SrMgZn in P4/nmm by DFT-HSE06 -> lowest optical phonon at the zone centre (negative if imaginary) 77.52 cm⁻¹